DFT results

rock-salt MgS (Fm-3m), at 10 GPa
functional: PBE
hole mass (harmonic mean over directions): 0.511 m_e

AlIn$_2$P$_2$Sb (I-4m2)
functional: LDA
hole mass (harmonic mean over directions): 0.118 m_e

Pb$_3$S$_2$Se (I4/mmm), +1.6% biaxial strain parallel to (001)
functional: PBE
hole mass (harmonic mean over directions): 0.160 m_e
energy relative to the unstrained cell: 5.307 meV/atom
mean in-plane stress, positive in tension: 1.879 GPa

LaSe$_4$Ta (Cmc2$_1$)
functional: r2SCAN
remark: doubtful
hole mass (harmonic mean over directions): 0.842 m_e